Calculations on WLaBaNaO6 (Pc) with HSE yield a volume of the conventional unit cell (Z = 2) of 283.8 Å³.
Calculations on germanium disulphide (I-42d) with WC yield a volume of the conventional unit cell (12 atoms) of 281.4 Å³ and a volume per atom of 23.45 Å³.